Simulation summary

MgNiSi2 (magnesium nickel silicide) (P2_1/m) / r2SCAN meta-GGA / cell volume: 117.9 Å³ / number of atoms in the cell: 8 / volume per atom: 14.74 Å³
half-Heusler CdCuSb / BEEF-vdW / volume of the unit cell (Z = 4): 267.8 Å³ / volume per atom: 22.32 Å³
CoGaTaS5 (cobalt gallium tantalum sulfide) (P-3m1) / r2SCAN+rVV10 / unit-cell volume (Z = 2): 293.8 Å³ / volume per atom: 18.36 Å³
anhydrous magnesium chloride (Pnnm) / DFT (PBEsol) / volume of the unit cell: 127.6 Å³ / number of atoms in the cell: 6 / volume per atom: 21.27 Å³
La2AsTe (P4/mmm) / MS0 / unit cell volume: 126.0 Å³ / number of formula units Z: 1
Na2LiAlF6 (sodium lithium aluminum fluoride) (Fm-3m) / r2SCAN0 / unit-cell volume (40 atoms): 412.0 Å³
Lu6Te2S (C2/m) / PET-MAD-S 1.6 (machine-learned potential) / unit cell volume (18 atoms): 490.5 Å³
Zn6SnO8 (zinc tin oxide) (Fm-3m) / SevenNet-l3i5 (machine-learned potential) / unit cell volume (Z = 4): 671.2 Å³